Calculated properties

Crystal & Symmetry & System & Method & Remark & Result & observed \\
\hline
LaCoRh2Ga4 & R-3m, #166 & - & r2SCAN & - & rigidity modulus 53.8 GPa; Young's modulus 140 GPa; Poisson's ratio 0.30; D_calc 8.38 g/cm^3; B 111 GPa; universal anisotropy factor AU 1.1 & - \\
TaWRu3 & Cmcm & - & PET-MAD-S 1.6 (machine-learned potential) & - & bulk modulus B 219 GPa & - \\
bcc Ta(100) covered by monoclinic HfZrO4(001) & - & - & r2SCAN+rVV10 & an idealized interface; this method failed its lab check & static (relaxed-ion) inverse interfacial capacitance -0.2 m²/F; extra SiO₂-equivalent thickness with electronic and lattice screening -0.1 angstrom & - \\
CaH4S2Br2 & C2/m, #12 & - & PBEsol & - & effective mass of electrons 0.78 mₑ & - \\
LiNO3·3H2O & Cmcm, #63 & - & r2SCAN+rVV10 & - & magnitude of e²qQ/h at the N site 0.162 MHz; highest NQR transition frequency for N 0.151 MHz & - \\
Ce2OBr3 & C2/m & - & r2SCAN+rVV10 shifted to the HSE06 gap & - & calculated absorption onset relative to the band gap 0.29 eV; absorption threshold for vertical transitions at α = 10 μm⁻¹ 1.59 eV; absorption coefficient at 589 nm from direct transitions 7.0 per μm; maximum theoretical PV efficiency for a 0.5-micrometer-thick absorber (direct absorption only) 24.0 % & - \\
K2SeF2Cl4 & I4/mmm, #139 & - & HSE06+BSE & - & binding energy of the lowest Q = 0 exciton 1.236 eV; spectral position of the lowest-energy bright exciton 2.475 eV & - \\
BaIn2As2 & P2/m & - & r2SCAN+rVV10 & - & square root of the a-axis mean-square displacement of As at 298 K 0.102 angstrom; u_rms(As) along b at 298 K 0.092 angstrom; √⟨u_c²⟩ of As at 298 K 0.097 angstrom & - \\
Cs2NaFeH6 & P-3m1, #164 & - & r2SCAN & - & magnitude of e²qQ/h at the H site 0.056 MHz; highest NQR transition frequency for H 0.045 MHz & - \\
Pu2Co & P-62m, #189 & +1.2% biaxial strain in the (0001) plane & r2SCAN & doubtful: it relaxed to a cell whose proportions differ from the given one's by over 8% & calculated energy band gap 0.00 eV & - \\
Cu2MgTiO4 & P2/m, #10 & - & r2SCAN & - & net magnetization 0.00 μB per atom & - \\
SrMgIn3 & I-4m2, #119 & - & r2SCAN & - & imaginary part of the interband dielectric function at 0.5 eV 15; imaginary part of the interband dielectric function at 0.75 eV 18; imaginary part of the interband dielectric function at 1 eV 24; imaginary part of the interband dielectric function at 1.25 eV 26; imaginary part of the interband dielectric function at 1.5 eV 26; imaginary part of the interband dielectric function at 2 eV 29 & - \\
orthorhombic perovskite SrNbO3 & - & - & r2SCAN & - & ħΩ_p 4.7 eV; Fermi velocity vF (rms) 0.66 ×10⁶ m/s; N(EF) for both spins 0.25 per eV per atom; Eliashberg coupling constant λ 0.23; electron–phonon transport coupling constant λtr 0.27; phonon energy at which the cumulative transport electron-phonon coupling reaches half its total 43 meV & - \\
Fe3Ni & Pm-3n, #223 & (210) surface plane & r2SCAN & - & electron work function 4.37 eV & - \\
LiPd2Bi & Fm-3m & - & r2SCAN+rVV10 & - & bulk modulus B 102 GPa & - \\
2H-AgGaO2 & - & - & r2SCAN & - & effective mass of holes in the a–b plane 1.6 mₑ; hole effective mass along the c axis 2.0 mₑ & - \\
Mg3CdTe4 & P-43m, #215 & - & r2SCAN and r2SCAN+rVV10 & signs depend on the cell's orientation & clamped-ion electro-optic coefficient r41 -2.40 pm/V & - \\
RhSF & P3m1, #156 & Rh-site vacancy, in the growth that favours it most & r2SCAN+rVV10 with HSE06 band edges & - & formation energy at the VBM for charge state -1 3.04 eV; formation energy at the VBM for charge state -2 4.99 eV; formation energy at the VBM for charge state -3 7.17 eV & - \\
BaZnAlF7 & P21/c, #14 & - & r2SCAN & - & bandgap pressure coefficient αP 49.1 meV/GPa; calculated band-gap deformation potential dE_g/d ln V -3.39 eV; calculated volume deformation potential of the minimum direct band gap -3.37 eV; B 69.0 GPa & - \\
ScZrSi & P4/nmm & - & r2SCAN & - & enthalpy of formation -0.66 eV atom⁻¹ & - \\
LuSBr & Pmmn, #59 & at 300 K & r2SCAN+rVV10 & - & median speed of heat-carrying phonons along the highest-κ direction 1.5 km/s; median relaxation time of heat-carrying phonons along the highest-κ direction 18 ps & - \\
PbSi5C2 & Amm2 & - & PET-OMAD-S (machine-learned potential) & - & lowest zone-center optical phonon frequency (negative if imaginary) 72.49 cm^-1 & - \\
orthorhombic SrZrO3(001) covered by cubic Rb2Se(110) & - & - & r2SCAN+rVV10 & - & ideal work of separation (W_sep) 0.78 J m-2; shortest nearest-neighbour distance across the interface 2.85 angstrom; interfacial dipole energy -1.28 eV & - \\
rhombohedral Al4C3 & R-3m & - & DD-r2SCANH & - & calculated energy band gap 2.46 eV & band gap = 2.0 eV (approximate value) \\
trigonal SrMg2As2(0001)/hexagonal WSe2(0001) heterointerface & - & - & r2SCAN+rVV10 with HSE06 band edges & - & valence band offset (SrMg2As2 relative to WSe2) 0.951 eV; conduction band offset (SrMg2As2 relative to WSe2) 1.39 eV & - \\
melt-quenched amorphous O66.67Si33.33 & - & Au-for-Si substitution & HSE06 & this method missed its lab check; a learned potential made the glass; HSE06 spreads holes too much in silica & site-to-site standard deviation of the vertical transition level (0 → -1) relative to the valence band maximum 0.95 eV; site-to-site standard deviation of the vertical transition level (-1 → 0) relative to the valence band maximum 0.18 eV; site-to-site standard deviation of the vertical transition level (-2 → -1) relative to the valence band maximum 0.48 eV & - \\
C9H5N & P-1, #2 & - & r2SCAN+rVV10 & - & number of 2p electrons per carbon atom in filled states 2.8; mean energy of the filled carbon 2p states measured from the valence band edge -4.29 eV; number of 1s electrons per hydrogen atom in filled states 0.7; mean energy of the filled hydrogen 1s states measured from the valence band edge -5.98 eV; number of 2p electrons per nitrogen atom in filled states 3.6; mean energy of the filled nitrogen 2p states measured from the valence band edge -3.25 eV & - \\
Y3Si5(0001)/Si(111) contact with Bi dopant atoms on interfacial Si sites & - & 1.3×10¹⁴ per cm² & r2SCAN & a lone dopant may differ; an idealized interface; this method failed its lab check & segregation energy from bulk Si -0.71 eV; interface segregation energy with respect to a bulk-like site in Y3Si5 0.54 eV; transfer energy from bulk Si to bulk Y3Si5 -1.25 eV & - \\
In5Ga3P5Sb3 & P1 & Cd substituting for Ga (site 2 of 3), 1 in 6 & PBEsol & - & calculated gap between the highest occupied and lowest unoccupied levels 0.000 eV & - \\
Na6MnTe4 & P63mc, #186 & - & r2SCAN+rVV10 & - & √⟨u_c²⟩ of Na at 298 K 0.201 angstrom; r.m.s. amplitude of thermal vibration of Na transverse to the c-axis at T = 298 K 0.181 angstrom; √⟨u_c²⟩ of Mn at 298 K 0.148 angstrom; r.m.s. amplitude of thermal vibration of Mn transverse to the c-axis at T = 298 K 0.132 angstrom; √⟨u_c²⟩ of Te at 298 K 0.161 angstrom; r.m.s. amplitude of thermal vibration of Te transverse to the c-axis at T = 298 K 0.143 angstrom & - \\
Cs2Cu2NpSe4 & C2/m, #12 & - & r2SCAN+rVV10 shifted to the HSE06 gap & - & long-wavelength limit of the optical refractive index n∞ 2.57; ion-clamped dielectric constant 6.60; refractive index at a wavelength of 589 nm 3.13; birefringence Δn at long wavelengths 0.450; double refraction for 589 nm light 1.280; absorption threshold for vertical transitions at α = 1 μm⁻¹ 1.57 eV & - \\
TlPuO(AsO4) & C2/c, #15 & - & r2SCAN & - & me* (DOS) 8.1 mₑ; effective density of states for electrons at T = 300 K 5.8e+20 cm^-3; gap to the next-higher conduction band in the same spin channel 0.13 eV; energy offset to the CBM of the other spin channel 1.36 eV; mh* 6.1 mₑ; density of states effective mass of holes 11 mₑ & - \\